Computed values

Compound & Space group & System & Method & Phonon frequency below which 50% of the heat is carried for a grain size of 100 nm [cm⁻¹] & Phonon frequency below which 90% of the heat is carried for a grain size of 100 nm [cm⁻¹] \\
\hline
Li8CeO6 & No. 148 & at T = 300 K & r2SCAN & 73 & 223 \\
Sr3CoInO6 & R-3c & at 300 K & r²SCAN+U & 89 & 213 \\
Mg14CoMnO16 & No. 123 & at T = 300 K & r²SCAN+U & 165 & 375 \\
HgCdTe2 & No. 31 & at T = 300 K & r²SCAN+rVV10 & 35 & 76 \\
CsTmSiS4 & No. 19 & at T = 300 K & r²SCAN+rVV10 & 45 & 151 \\
MgPTe3 & No. 12 & at T = 300 K & r²SCAN+rVV10 & 36 & 75 \\
Ca2BiAlO6 & P21/c & at 600 K & r2SCAN & 77 & 304 \\
Cr4V2O9 & No. 165 & at T = 300 K & r²SCAN+U & 137 & 281 \\
Ca2(Se2O5)(SeO3) & P-1 & at 600 K & r2SCAN & 42 & 262 \\
Sr2ScGaS5 & Cmc21 & at 600 K & r2SCAN & 60 & 167 \\
Mg2Ni2Ta2O9 & No. 165 & at T = 600 K & r²SCAN+U & 69 & 172 \\
Au2SnF8 & No. 2 & at T = 300 K & r²SCAN+rVV10 & 43 & 229 \\